Simulation summary

Crystal, Space group, System, Functional, Remark, Result
Ca4Hf4O11, Pm, holes, HSE06 + SOC, -, (PF/τ)_max (300 K) 3.5 ×10¹⁰ W/(m K² s); (PF/τ)_max (600 K) 9.9 ×10¹⁰ W/(m K² s); (PF/τ)_max (900 K) 18 ×10¹⁰ W/(m K² s)
TlHgAsS3, Cmce, free holes, HSE06 + SOC, -, (PF/τ)_max (300 K) 11 ×10¹⁰ W/(m K² s); (PF/τ)_max (600 K) 24 ×10¹⁰ W/(m K² s); (PF/τ)_max (900 K) 33 ×10¹⁰ W/(m K² s)
ZrGeO4, I41/amd, electrons, HSE06 + SOC, -, (PF/τ)_max (300 K) 7.7 ×10¹⁰ W/(m K² s); (PF/τ)_max (600 K) 25 ×10¹⁰ W/(m K² s); (PF/τ)_max (900 K) 43 ×10¹⁰ W/(m K² s)
SrCaF4, R-3m, n-type conduction, r2SCAN + SOC, -, (PF/τ)_max (300 K) 3.1 ×10¹⁰ W/(m K² s); (PF/τ)_max (600 K) 8.6 ×10¹⁰ W/(m K² s); (PF/τ)_max (900 K) 15 ×10¹⁰ W/(m K² s)
GaAl2N3, Cc, free holes, HSE06 + SOC, -, (PF/τ)_max (300 K) 36 ×10¹⁰ W/(m K² s); (PF/τ)_max (600 K) 79 ×10¹⁰ W/(m K² s); (PF/τ)_max (900 K) 110 ×10¹⁰ W/(m K² s)
Bi2MgO4, C2/m, n-type conduction, r2SCAN + SOC, -, "(PF/τ)_max (600 K, abs(S) ≥ 100 μV/K) 11 ×10¹⁰ W/(m K² s); (PF/τ)_max (900 K, abs(S) ≥ 100 μV/K) 22 ×10¹⁰ W/(m K² s)"
monoclinic beta-MoO3, -, n-type conduction, HSE06 + SOC, -, (PF/τ)_max (300 K) 27 ×10¹⁰ W/(m K² s); (PF/τ)_max (600 K) 54 ×10¹⁰ W/(m K² s); (PF/τ)_max (900 K) 78 ×10¹⁰ W/(m K² s)
Al(OH)2Br·2H2O, C2/c, free holes, r2SCAN + SOC, "The holes are so heavy that they may hop rather than move in bands, which the calculation assumes", (PF/τ)_max (300 K) 3.7 ×10¹⁰ W/(m K² s); (PF/τ)_max (600 K) 4.3 ×10¹⁰ W/(m K² s); (PF/τ)_max (900 K) 4.2 ×10¹⁰ W/(m K² s)
K2SrBe2F8, R-3m, electrons, r2SCAN + SOC, -, (PF/τ)_max (300 K) 3.2 ×10¹⁰ W/(m K² s); (PF/τ)_max (600 K) 8.8 ×10¹⁰ W/(m K² s); (PF/τ)_max (900 K) 16 ×10¹⁰ W/(m K² s)
Ca2ZrTiO6, P21/c, n-type conduction, r2SCAN + SOC, -, (PF/τ)_max (300 K) 29 ×10¹⁰ W/(m K² s); (PF/τ)_max (600 K) 61 ×10¹⁰ W/(m K² s); (PF/τ)_max (900 K) 82 ×10¹⁰ W/(m K² s)
GeSbS, Pnna, free holes, HSE06 + SOC, -, (PF/τ)_max (300 K) 14 ×10¹⁰ W/(m K² s); (PF/τ)_max (600 K) 25 ×10¹⁰ W/(m K² s); (PF/τ)_max (900 K) 30 ×10¹⁰ W/(m K² s)
Ga2AlN3, Imm2, n-type conduction, HSE06 + SOC, -, (PF/τ)_max (300 K) 2.0 ×10¹⁰ W/(m K² s); (PF/τ)_max (600 K) 5.5 ×10¹⁰ W/(m K² s); (PF/τ)_max (900 K) 10 ×10¹⁰ W/(m K² s)
Ba3Sr3Sb2N2, P63/mmc, free holes, r2SCAN + SOC, "The undoped crystal's own electrons and holes change the coefficient by 10 μV/K or more up to 10¹⁸ per cm³ at 900 K, and the second set's often at heavier doping and lower temperature too. Those values hang on the gap, and on giving electrons and holes the same relaxation time. r2SCAN usually makes a gap too narrow. HSE06 gives these bands a gap of 1.25 eV", "(PF/τ)_max (300 K, abs(S) ≥ 100 μV/K) 2.4 ×10¹⁰ W/(m K² s); (PF/τ)_max (600 K, abs(S) ≥ 100 μV/K) 12 ×10¹⁰ W/(m K² s)"
Ba2SrO3, Immm, n-type conduction, HSE06 + SOC, -, (PF/τ)_max (300 K) 9.7 ×10¹⁰ W/(m K² s); (PF/τ)_max (600 K) 28 ×10¹⁰ W/(m K² s); (PF/τ)_max (900 K) 50 ×10¹⁰ W/(m K² s)
Ca5Si2N6, C2/m, n-type conduction, r2SCAN + SOC, -, (PF/τ)_max (300 K) 8.8 ×10¹⁰ W/(m K² s); (PF/τ)_max (600 K) 21 ×10¹⁰ W/(m K² s); (PF/τ)_max (900 K) 33 ×10¹⁰ W/(m K² s)
Ba2PdHfO6, Fm-3m, holes, r2SCAN + SOC, "The undoped crystal's own electrons and holes change the coefficient by 10 μV/K or more up to 10¹⁸ per cm³ at 900 K, and the second set's often at heavier doping and lower temperature too. Those values hang on the gap, and on giving electrons and holes the same relaxation time. r2SCAN usually makes a gap too narrow. HSE06 gives these bands a gap of 2.85 eV", (PF/τ)_max (300 K) 20 ×10¹⁰ W/(m K² s); (PF/τ)_max (600 K) 42 ×10¹⁰ W/(m K² s); (PF/τ)_max (900 K) 52 ×10¹⁰ W/(m K² s)
ZnTa2N4, Fd-3m, free holes, HSE06 + SOC, -, (PF/τ)_max (300 K) 14 ×10¹⁰ W/(m K² s); (PF/τ)_max (600 K) 45 ×10¹⁰ W/(m K² s); (PF/τ)_max (900 K) 78 ×10¹⁰ W/(m K² s)
Ca2MgAsP, Cmc21, electrons, r2SCAN + SOC, -, (PF/τ)_max (300 K) 6.2 ×10¹⁰ W/(m K² s); (PF/τ)_max (600 K) 18 ×10¹⁰ W/(m K² s); (PF/τ)_max (900 K) 32 ×10¹⁰ W/(m K² s)
chalcopyrite BeSnAs2, I-42d, holes, r2SCAN + SOC, "The undoped crystal's own electrons and holes change the coefficient by 10 μV/K or more up to 10¹⁸ per cm³ at 900 K, and the second set's often at heavier doping and lower temperature too. Those values hang on the gap, and on giving electrons and holes the same relaxation time. r2SCAN usually makes a gap too narrow. HSE06 gives these bands a gap of 1.22 eV", (PF/τ)_max (300 K) 7.7 ×10¹⁰ W/(m K² s); (PF/τ)_max (600 K) 28 ×10¹⁰ W/(m K² s); (PF/τ)_max (900 K) 56 ×10¹⁰ W/(m K² s)
Rb2Pt(CN)4, Imma, n-type conduction, HSE06 + SOC, -, "(PF/τ)_max (300 K, abs(S) ≥ 100 μV/K) 6.8 ×10¹⁰ W/(m K² s)"
β-SnS, Cmcm, holes, r2SCAN + SOC, "The undoped crystal's own electrons and holes change the coefficient by 10 μV/K or more up to 10¹⁸ per cm³ at 600 K and up to 10¹⁹ at 900 K, and the second set's often at heavier doping and lower temperature too. Those values hang on the gap, and on giving electrons and holes the same relaxation time. r2SCAN usually makes a gap too narrow. HSE06 gives these bands a gap of 0.55 eV", (PF/τ)_max (300 K) 7.2 ×10¹⁰ W/(m K² s); (PF/τ)_max (600 K) 22 ×10¹⁰ W/(m K² s); (PF/τ)_max (900 K) 41 ×10¹⁰ W/(m K² s)
Cu2HgSiSe2S2, Fmm2, holes, r2SCAN + SOC, "The undoped crystal's own electrons and holes change the coefficient by 10 μV/K or more up to 10¹⁸ per cm³ at 600 K and up to 10¹⁹ at 900 K, and the second set's often at heavier doping and lower temperature too. Those values, of which some even have their sign reversed, hang on the gap, and on giving electrons and holes the same relaxation time. r2SCAN usually makes a gap too narrow. HSE06 gives these bands a gap of 1.30 eV", (PF/τ)_max (300 K) 28 ×10¹⁰ W/(m K² s); (PF/τ)_max (600 K) 66 ×10¹⁰ W/(m K² s); (PF/τ)_max (900 K) 83 ×10¹⁰ W/(m K² s)
ScAl(BO3)2, R-3, electrons, r2SCAN + SOC, -, (PF/τ)_max (300 K) 20 ×10¹⁰ W/(m K² s); (PF/τ)_max (600 K) 27 ×10¹⁰ W/(m K² s); (PF/τ)_max (900 K) 26 ×10¹⁰ W/(m K² s)
BiAl2Se4, P4/nnc, free holes, r2SCAN + SOC, -, (PF/τ)_max (300 K) 13 ×10¹⁰ W/(m K² s); (PF/τ)_max (600 K) 17 ×10¹⁰ W/(m K² s); (PF/τ)_max (900 K) 18 ×10¹⁰ W/(m K² s)
Ca3V2O8, C2/m, electrons, r2SCAN + SOC, -, (PF/τ)_max (300 K) 12 ×10¹⁰ W/(m K² s); (PF/τ)_max (600 K) 18 ×10¹⁰ W/(m K² s); (PF/τ)_max (900 K) 19 ×10¹⁰ W/(m K² s)
thortveitite-type In2Ge2O7, C2/m, electrons, HSE06 + SOC, -, (PF/τ)_max (300 K) 2.2 ×10¹⁰ W/(m K² s); (PF/τ)_max (600 K) 6.1 ×10¹⁰ W/(m K² s); (PF/τ)_max (900 K) 11 ×10¹⁰ W/(m K² s)
Sn3TeS8, R-3m, holes, HSE06 + SOC, -, (PF/τ)_max (300 K) 23 ×10¹⁰ W/(m K² s); (PF/τ)_max (600 K) 40 ×10¹⁰ W/(m K² s); (PF/τ)_max (900 K) 51 ×10¹⁰ W/(m K² s)
Ag2GeTe3, Cmc21, n-type conduction, HSE06 + SOC, -, (PF/τ)_max (300 K) 7.8 ×10¹⁰ W/(m K² s); (PF/τ)_max (600 K) 19 ×10¹⁰ W/(m K² s); (PF/τ)_max (900 K) 25 ×10¹⁰ W/(m K² s)
ScInS2, R3m, electrons, r2SCAN + SOC, "The undoped crystal's own electrons and holes change the coefficient by 10 μV/K or more up to 10¹⁸ per cm³ at 600 K and up to 10¹⁹ at 900 K, and the second set's often at heavier doping and lower temperature too. Those values hang on the gap, and on giving electrons and holes the same relaxation time. r2SCAN usually makes a gap too narrow. HSE06 gives these bands a gap of 0.88 eV", (PF/τ)_max (300 K) 14 ×10¹⁰ W/(m K² s); (PF/τ)_max (600 K) 41 ×10¹⁰ W/(m K² s); (PF/τ)_max (900 K) 68 ×10¹⁰ W/(m K² s)
Al2CS, I-42d, holes, HSE06 + SOC, -, (PF/τ)_max (300 K) 27 ×10¹⁰ W/(m K² s); (PF/τ)_max (600 K) 75 ×10¹⁰ W/(m K² s); (PF/τ)_max (900 K) 120 ×10¹⁰ W/(m K² s)
SrLa2S2F4, I4/mmm, holes, HSE06 + SOC, -, (PF/τ)_max (300 K) 8.9 ×10¹⁰ W/(m K² s); (PF/τ)_max (600 K) 20 ×10¹⁰ W/(m K² s); (PF/τ)_max (900 K) 42 ×10¹⁰ W/(m K² s)
Ba6ZrO8, Fm-3m, holes, r2SCAN + SOC, -, (PF/τ)_max (300 K) 27 ×10¹⁰ W/(m K² s); (PF/τ)_max (600 K) 44 ×10¹⁰ W/(m K² s); (PF/τ)_max (900 K) 50 ×10¹⁰ W/(m K² s)